DFT results

Task: estimate the DFT (r2SCAN) result for hexagonal LaMg3Ag2 (space group P6/mmm, #191).
Answer: interband part of Im ε(ω) at a photon energy of 0.5 eV 71, interband part of Im ε(ω) at a photon energy of 0.75 eV 50, interband part of Im ε(ω) at a photon energy of 1 eV 33, interband part of Im ε(ω) at a photon energy of 1.25 eV 24, interband part of Im ε(ω) at a photon energy of 1.5 eV 22 and interband part of Im ε(ω) at a photon energy of 2 eV 11

Q: What does DFT (r2SCAN) give for hexagonal La3RuTl (space group P6_3/m, #176)?
A: The interband part of Im ε(ω) at a photon energy of 0.5 eV is 68, the interband part of Im ε(ω) at a photon energy of 0.75 eV is 60, the interband part of Im ε(ω) at a photon energy of 1 eV is 47, the interband part of Im ε(ω) at a photon energy of 1.25 eV is 41, the interband part of Im ε(ω) at a photon energy of 1.5 eV is 30 and the interband part of Im ε(ω) at a photon energy of 2 eV is 16.

Task: estimate the DFT (r2SCAN) result for tetragonal Y3Cu2Ag (space group P4/mmm, #123).
Answer: interband part of Im ε(ω) at a photon energy of 0.5 eV 57, interband part of Im ε(ω) at a photon energy of 0.75 eV 50, interband part of Im ε(ω) at a photon energy of 1 eV 30, interband part of Im ε(ω) at a photon energy of 1.25 eV 13, interband part of Im ε(ω) at a photon energy of 1.5 eV 7.3 and interband part of Im ε(ω) at a photon energy of 2 eV 6.2

Task: estimate the DFT (r2SCAN) result for cubic TaNi4Pt (space group F-43m, #216).
Answer: interband part of Im ε(ω) at a photon energy of 3 eV 22 and interband part of Im ε(ω) at a photon energy of 5 eV 7.9

Q: What does DFT (r2SCAN) give for monoclinic FrPtTl (space group C2/m, #12)?
A: The interband part of Im ε(ω) at a photon energy of 3 eV is 9.7 and the interband part of Im ε(ω) at a photon energy of 5 eV is 3.1.

Q: What does DFT (r2SCAN) give for orthorhombic Sc2IrPdIn4 (space group Amm2, #38)?
A: The interband part of Im ε(ω) at a photon energy of 3 eV is 15 and the interband part of Im ε(ω) at a photon energy of 5 eV is 7.9.

Q: What does DFT (r2SCAN) give for tetragonal TiNbMnCo (space group P4mm, #99)?
A: The interband part of Im ε(ω) at a photon energy of 3 eV is 29 and the interband part of Im ε(ω) at a photon energy of 5 eV is 13.

Task: estimate the DFT (r2SCAN) result for hexagonal ScZrPd4Ga2 (space group P-6m2, #187).
Answer: interband part of Im ε(ω) at a photon energy of 0.5 eV 76, interband part of Im ε(ω) at a photon energy of 0.75 eV 32, interband part of Im ε(ω) at a photon energy of 1 eV 22, interband part of Im ε(ω) at a photon energy of 1.25 eV 15, interband part of Im ε(ω) at a photon energy of 1.5 eV 12 and interband part of Im ε(ω) at a photon energy of 2 eV 8.4

Task: estimate the DFT (r2SCAN) result for CaYPt2Ga4 (space group Amm2).
Answer: interband part of Im ε(ω) at a photon energy of 3 eV 11 and interband part of Im ε(ω) at a photon energy of 5 eV 8.7

Task: estimate the DFT (r2SCAN) result for monoclinic ScPt5 (space group C2/m, #12).
Answer: interband part of Im ε(ω) at a photon energy of 3 eV 19 and interband part of Im ε(ω) at a photon energy of 5 eV 8.2

Q: What does DFT (r2SCAN) give for Mg3Pt2Zn4 (space group P-3m1)?
A: The interband part of Im ε(ω) at a photon energy of 0.5 eV is 82, the interband part of Im ε(ω) at a photon energy of 0.75 eV is 61, the interband part of Im ε(ω) at a photon energy of 1 eV is 28, the interband part of Im ε(ω) at a photon energy of 1.25 eV is 12, the interband part of Im ε(ω) at a photon energy of 1.5 eV is 7.1 and the interband part of Im ε(ω) at a photon energy of 2 eV is 4.2.

Task: estimate the DFT (r2SCAN) result for tetragonal Sr2MgPd4Si3 (space group P-4m2, #115).
Answer: interband part of Im ε(ω) at a photon energy of 3 eV 6.3 and interband part of Im ε(ω) at a photon energy of 5 eV 5.0

Q: What does DFT (r2SCAN) give for tetragonal Ba2PdGa10 (space group I4/mmm, #139)?
A: The interband part of Im ε(ω) at a photon energy of 0.5 eV is 73, the interband part of Im ε(ω) at a photon energy of 0.75 eV is 52, the interband part of Im ε(ω) at a photon energy of 1 eV is 38, the interband part of Im ε(ω) at a photon energy of 1.25 eV is 26, the interband part of Im ε(ω) at a photon energy of 1.5 eV is 20 and the interband part of Im ε(ω) at a photon energy of 2 eV is 20.

Task: estimate the DFT (r2SCAN) result for tetragonal Ti2NbFe5B2 (space group P4/mbm, #127).
Answer: interband part of Im ε(ω) at a photon energy of 0.5 eV 23, interband part of Im ε(ω) at a photon energy of 0.75 eV 15, interband part of Im ε(ω) at a photon energy of 1 eV 18, interband part of Im ε(ω) at a photon energy of 1.25 eV 26, interband part of Im ε(ω) at a photon energy of 1.5 eV 30 and interband part of Im ε(ω) at a photon energy of 2 eV 40

Task: estimate the DFT (r2SCAN) result for orthorhombic La3CuZn3 (space group Imm2, #44).
Answer: interband part of Im ε(ω) at a photon energy of 3 eV 6.8 and interband part of Im ε(ω) at a photon energy of 5 eV 7.0

Q: What does DFT (r2SCAN) give for trigonal Ba3Pd4Zn2In2 (space group P-3m1, #164)?
A: The interband part of Im ε(ω) at a photon energy of 0.5 eV is 59, the interband part of Im ε(ω) at a photon energy of 0.75 eV is 36, the interband part of Im ε(ω) at a photon energy of 1 eV is 23, the interband part of Im ε(ω) at a photon energy of 1.25 eV is 22, the interband part of Im ε(ω) at a photon energy of 1.5 eV is 21 and the interband part of Im ε(ω) at a photon energy of 2 eV is 14.

Task: estimate the DFT (r2SCAN) result for SrPt2As2 (space group P4/nmm).
Answer: interband part of Im ε(ω) at a photon energy of 0.5 eV 53, interband part of Im ε(ω) at a photon energy of 0.75 eV 32, interband part of Im ε(ω) at a photon energy of 1 eV 26, interband part of Im ε(ω) at a photon energy of 1.25 eV 23, interband part of Im ε(ω) at a photon energy of 1.5 eV 20 and interband part of Im ε(ω) at a photon energy of 2 eV 9.9

Task: estimate the DFT (r2SCAN) result for hexagonal FePt3 (space group P6_3/mmc, #194).
Answer: interband part of Im ε(ω) at a photon energy of 3 eV 17 and interband part of Im ε(ω) at a photon energy of 5 eV 6.4

Q: What does DFT (r2SCAN) give for AgCu2GeS4 (space group I-42m)?
A: The interband part of Im ε(ω) at a photon energy of 3 eV is 2.6 and the interband part of Im ε(ω) at a photon energy of 5 eV is 7.4.

Q: What does DFT (r2SCAN) give for BaGa2H2 (space group P-3m1)?
A: The interband part of Im ε(ω) at a photon energy of 3 eV is 15 and the interband part of Im ε(ω) at a photon energy of 5 eV is 6.4.

Q: What does DFT (r2SCAN) give for ScHfC (space group Pmmn)?
A: The interband part of Im ε(ω) at a photon energy of 3 eV is 7.5 and the interband part of Im ε(ω) at a photon energy of 5 eV is 8.6.

Task: estimate the DFT (r2SCAN) result for monoclinic ScPt2Si3 (space group C2/m, #12).
Answer: interband part of Im ε(ω) at a photon energy of 0.5 eV 48, interband part of Im ε(ω) at a photon energy of 0.75 eV 30, interband part of Im ε(ω) at a photon energy of 1 eV 22, interband part of Im ε(ω) at a photon energy of 1.25 eV 18, interband part of Im ε(ω) at a photon energy of 1.5 eV 15 and interband part of Im ε(ω) at a photon energy of 2 eV 17

Task: estimate the r2SCAN+rVV10 result for Y4SbTe3 (space group I4/mmm).
Answer: interband part of Im ε(ω) at a photon energy of 3 eV 5.5 and interband part of Im ε(ω) at a photon energy of 5 eV 9.9

Task: estimate the DFT (r2SCAN) result for tetragonal TiZn2Sn (space group P4/mmm, #123).
Answer: interband part of Im ε(ω) at a photon energy of 0.5 eV 18, interband part of Im ε(ω) at a photon energy of 0.75 eV 17, interband part of Im ε(ω) at a photon energy of 1 eV 14, interband part of Im ε(ω) at a photon energy of 1.25 eV 15, interband part of Im ε(ω) at a photon energy of 1.5 eV 22 and interband part of Im ε(ω) at a photon energy of 2 eV 21